Calculated properties

When LiNaB₄O₇ (Fdd2) is calculated with r²SCAN, the maximum Pockels coefficient r_max is 0.74 pm/V, the maximum electro-optic figure of merit n³r is 3.05 pm/V and the highest n³r normalized by the relative permittivity in the field direction is 0.51 pm/V. We ran r²SCAN and r²SCAN+rVV10 on LiGaN₄H₈ (P2₁) and found that its maximum Pockels coefficient r_max is 1.39 pm/V, its maximum electro-optic figure of merit n³r is 6.14 pm/V and its highest n³r normalized by the relative permittivity in the field direction is 1.36 pm/V. We ran r²SCAN+rVV10 on beta-PbO and found that its maximum Pockels coefficient r_max is 0.00 pm/V, its maximum electro-optic figure of merit n³r is 0.00 pm/V and its highest n³r normalized by the relative permittivity in the field direction is 0.00 pm/V. We ran r²SCAN on La₃WO₉B (P6₃) and found that its maximum Pockels coefficient r_max is 3.00 pm/V, its maximum electro-optic figure of merit n³r is 26.4 pm/V and its highest n³r normalized by the relative permittivity in the field direction is 1.10 pm/V. When chalcopyrite ZnSiSb₂ is calculated with r²SCAN and r²SCAN+rVV10, the maximum Pockels coefficient r_max is 4.17 pm/V, the maximum electro-optic figure of merit n³r is 223 pm/V and the highest n³r normalized by the relative permittivity in the field direction is 14.9 pm/V. We ran r²SCAN and r²SCAN+rVV10 on SnZrSe₄ (Imm2) and found that its maximum Pockels coefficient r_max is 7.31 pm/V, its maximum electro-optic figure of merit n³r is 188 pm/V and its highest n³r normalized by the relative permittivity in the field direction is 13.9 pm/V. We ran r²SCAN on Ag₂La₂O₂TeSe (P4mm) and found that its maximum Pockels coefficient r_max is 1.15 pm/V, its maximum electro-optic figure of merit n³r is 20.7 pm/V and its highest n³r normalized by the relative permittivity in the field direction is 1.25 pm/V. When WYN₃ (Ama2) is calculated with r²SCAN, the maximum Pockels coefficient r_max is 3.14 pm/V, the maximum electro-optic figure of merit n³r is 51.3 pm/V and the highest n³r normalized by the relative permittivity in the field direction is 2.70 pm/V. When YCa₂SbO₆ (R3) is calculated with r²SCAN, the maximum Pockels coefficient r_max is 2.32 pm/V, the maximum electro-optic figure of merit n³r is 15.7 pm/V and the highest n³r normalized by the relative permittivity in the field direction is 0.97 pm/V. When ZnBeTe2 (Pna21) is calculated with r²SCAN and r²SCAN+rVV10, the maximum Pockels coefficient r_max is 2.24 pm/V, the maximum electro-optic figure of merit n³r is 45.5 pm/V and the highest n³r normalized by the relative permittivity in the field direction is 4.79 pm/V. We ran r²SCAN on enargite-type Cu₃PS₄ and found that its maximum Pockels coefficient r_max is 2.02 pm/V, its maximum electro-optic figure of merit n³r is 54.3 pm/V and its highest n³r normalized by the relative permittivity in the field direction is 5.33 pm/V. When HgAg₂SiTeS₃ (Cm) is calculated with r²SCAN and r²SCAN+rVV10, the maximum Pockels coefficient r_max is 12.4 pm/V, the maximum electro-optic figure of merit n³r is 300 pm/V and the highest n³r normalized by the relative permittivity in the field direction is 22.8 pm/V. We ran r²SCAN and r²SCAN+rVV10 on Al2SbP (I-42d) and found that its maximum Pockels coefficient r_max is 1.10 pm/V, its maximum electro-optic figure of merit n³r is 29.9 pm/V and its highest n³r normalized by the relative permittivity in the field direction is 2.75 pm/V. We ran r²SCAN on Ag₂SrBaS₂F₂ (P4mm) and found that its maximum Pockels coefficient r_max is 1.09 pm/V, its maximum electro-optic figure of merit n³r is 10.7 pm/V and its highest n³r normalized by the relative permittivity in the field direction is 0.90 pm/V. When Pr₃Si₆N₁₁ (P4bm) is calculated with r²SCAN, the maximum Pockels coefficient r_max is 1.97 pm/V, the maximum electro-optic figure of merit n³r is 23.5 pm/V and the highest n³r normalized by the relative permittivity in the field direction is 2.04 pm/V.